| Crystal | Symmetry | Functional | Cell volume V [Å³] | Number of atoms in the cell | Volume per atom [Å³] |
|---|---|---|---|---|---|
| SbBP2 | P3m1 | PET-OMat-S (machine-learned potential) | 157.6 | 8 | 19.69 |